crystal; symmetry; system; theory; remark; result
CaWO4; I41/a; interstitial Ca; r²SCAN with HSE06 band edges; further charges may be stable; "zero-phonon line (ZPL) for hole capture at q = +1 3.87 eV; relaxation energy for hole capture in charge state +1 0.92 eV; peak photon energy emitted if hole capture by the +1 charge state is radiative 2.95 eV; emission bandwidth at room temperature for hole capture by a center of charge +1 0.67 eV"
ZnO; -; As_i; r²SCAN with HSE06 band edges; further charges may be stable; "zero-phonon line (ZPL) for hole capture at q = +1 1.68 eV; emission bandwidth at room temperature for hole capture by a center of charge +1 0.60 eV"
Ge2SiS4; P21/c; As_Ge, 4e (0.03, 0.17, 0.28); r²SCAN+rVV10 with HSE06 band edges; further charges may be stable; "zero-phonon line (ZPL) for hole capture at q = -1 1.56 eV; relaxation energy for hole capture in charge state -1 0.74 eV; average phonon energy ⟨ħω⟩ for hole trapping at a defect of charge -1 16 meV; Huang–Rhys factor S (lower bound, hole capture, q = -1) 47.6; classical barrier for nonradiative hole capture in charge state -1 0.22 eV; peak photon energy emitted if hole capture by the -1 charge state is radiative 0.81 eV"
α-GeTe; R3m; B_i; r²SCAN+rVV10 with HSE06 band edges; further charges may be stable; "zero-phonon line (ZPL) for electron capture at q = 0 0.48 eV; reorganisation energy λ for electron capture by a centre of charge 0 0.09 eV; average phonon energy for electron capture in charge state 0 16 meV; S (Huang–Rhys, lower bound) for e⁻ capture at q = 0 5.3; peak emission energy Eem for electron capture at charge 0 (if radiative) 0.39 eV"
AlBeLa3S7; P63; Li_Be; r²SCAN with HSE06 band edges; -; "zero-phonon line (ZPL) for electron capture at q = 0 2.44 eV; reorganisation energy λ for electron capture by a centre of charge 0 0.74 eV; average phonon energy for electron capture in charge state 0 29 meV; S (Huang–Rhys, lower bound) for e⁻ capture at q = 0 25.6; classical nonradiative multiphonon (NMP) barrier for electron capture in charge state 0 0.98 eV; peak emission energy Eem for electron capture at charge 0 (if radiative) 1.71 eV"
Li2SrGeS4; I-42m; Co on Li's site; r²SCAN with HSE06 band edges; -; "zero-phonon line (ZPL) for hole capture at q = 0 1.83 eV; relaxation energy for hole capture in charge state 0 0.38 eV; average phonon energy ⟨ħω⟩ for hole trapping at a defect of charge 0 34 meV; Huang–Rhys factor S (lower bound, hole capture, q = 0) 11.3; classical barrier for nonradiative hole capture in charge state 0 1.37 eV; peak photon energy emitted if hole capture by the 0 charge state is radiative 1.45 eV"
ZnSiAsP; I212121; Nb_Si; r²SCAN with HSE06 band edges; -; "zero-phonon line (ZPL) for electron capture at q = +1 1.19 eV; reorganisation energy λ for electron capture by a centre of charge +1 0.08 eV; peak emission energy Eem for electron capture at charge +1 (if radiative) 1.10 eV; emission bandwidth at room temperature for electron capture by a center of charge +1 0.15 eV"
PtSm2BaO5; P4/mbm; F_O, Wyckoff site 2b, x = 0, y = 0, z = 0.5; r²SCAN with HSE06 band edges; -; "zero-phonon line (ZPL) for hole capture at q = 0 2.95 eV; relaxation energy for hole capture in charge state 0 1.11 eV; average phonon energy ⟨ħω⟩ for hole trapping at a defect of charge 0 69 meV; Huang–Rhys factor S (lower bound, hole capture, q = 0) 16.2; classical barrier for nonradiative hole capture in charge state 0 0.76 eV; peak photon energy emitted if hole capture by the 0 charge state is radiative 1.84 eV"